First-principles data

MgIr4B4 [P42/nmc] by r2SCAN meta-GGA → volume of the unit cell 207.7 Å³, number of atoms in the cell 18
AlPS4 [I222] by r2SCAN+rVV10 → conventional cell volume 292.9 Å³, number of atoms in the cell 12, volume per atom 24.41 Å³
Cu$_{2}$La$_{2}$O$_{5}$ [C2/m, No. 12] by r2SCAN meta-GGA → unit-cell volume (Z = 2) 252.5 Å³
ordered CaSe$_{0.5}$Te$_{0.5}$ [R3m, No. 160] by GGA-PBEsol → cell volume (hexagonal axes, 12 atoms) 461.6 Å³, volume per atom 38.47 Å³
Ge$_{2}$SeSnTe$_{2}$ [Cm, No. 8] by GGA-PBEsol → unit-cell volume (Z = 2) 314.9 Å³, volume per atom 26.25 Å³
C$_{3}$Sr$_{2}$ [Pnnm, No. 58] by vdW-DF3-opt1 → unit-cell volume 195.3 Å³, number of formula units Z 2
Ga13C2 [R-3m] by GGA-PBEsol → cell volume V (hexagonal axes) 868.9 Å³, number of atoms in the cell 45
C$_{5}$Si [P3m1, No. 156] by non-SCC DFTB+LJ (tight binding) → cell volume V (6 atoms) 46.54 Å³, volume per atom 7.756 Å³
BaLu$_{2}$NiO$_{5}$ [Immm, No. 71] by GGA-PBE → conventional cell volume 241.4 Å³, number of formula units Z 2
GeSSe [P2/m, No. 10] by MACE-MPA-0 (machine-learned potential) → volume of the unit cell (6 atoms) 144.2 Å³
CrGa2 [I4/mmm] by r2SCAN meta-GGA → volume of the unit cell (Z = 2) 94.38 Å³, volume per atom 15.73 Å³
Al$_{4}$As$_{4}$CdSe [R3m, No. 160] by GGA-PBEsol → conventional cell volume (hexagonal axes) 711.4 Å³, number of formula units Z 3
N$_{3}$Ti$_{2}$Zr [P$\bar{3}$m1, No. 164] by GGA-PBEsol → unit-cell volume 60.86 Å³, number of formula units Z 1
BInPSb [R3m, No. 160] by r2SCAN meta-GGA → unit cell volume (hexagonal axes, Z = 3) 263.1 Å³
LiMo$_{8}$Ni$_{7}$O$_{32}$ [P2, No. 3] by r2SCAN meta-GGA → volume of the conventional unit cell 501.1 Å³, number of atoms in the cell 48
CoInMgZr [F$\bar{4}$3m, No. 216] by HSE06 hybrid DFT → cell volume V 268.3 Å³, number of atoms in the cell 16
Co$_{2}$MnSn$_{3}$ [Cmmm, No. 65] by HSE06 hybrid DFT (remark: doubtful: it relaxed to a cell whose proportions differ from the given one's by over 8%) → volume of the unit cell 235.1 Å³, number of atoms in the cell 12
indium(III) arsenide [P4/mmm, No. 123] by PBE+D3 → volume of the unit cell (Z = 1) 47.89 Å³
Cu$_{2}$GeMgTe$_{4}$ [I$\bar{4}$2m, No. 121] by r2SCANh → unit cell volume (16 atoms) 453.4 Å³
rubidium magnesium chloride [Pm$\bar{3}$m, No. 221] by HSE06 hybrid DFT → unit cell volume 126.9 Å³, number of formula units Z 1
O$_{3}$TiV [R3c, No. 161] by GGA-PBEsol (remark: not the ground state; doubtful) → volume of the unit cell (hexagonal axes) 294.9 Å³, number of formula units Z 6
AuPtW [I4mm, No. 107] by HSEsol → unit cell volume (Z = 2) 93.26 Å³, volume per atom 15.54 Å³
BiPbPd$_{3}$S$_{2}$ [R$\bar{3}$m, No. 166] by r2SCAN meta-GGA → volume of the unit cell (hexagonal axes) 444.6 Å³, number of formula units Z 3
CGePbSn [P$\bar{4}$m2, No. 115] by r2SCAN meta-GGA → cell volume V 185.9 Å³, number of atoms in the cell 8, volume per atom 23.24 Å³